First-principles data

crystal & symmetry & method & result \\
\hline
intermetallic VMnFe$_4$ & No. 13 & DFT-r2SCAN & site moments (V) -1.55 μB; site moments (Mn) 3.31 μB \\
intermetallic Nb$_6$GaSn & No. 200 & DFT-r2SCAN & site moments (Nb) 0.15 μB \\
intermetallic Sc$_3$CoNi$_2$ & No. 123 & DFT-r2SCAN & site moments (Co) 1.32 μB; site moments (Ni) 0.22 μB \\
Ag1 Ca8 N4 & I4/m & DFT-r2SCAN & site moments (N) 0.03 μB \\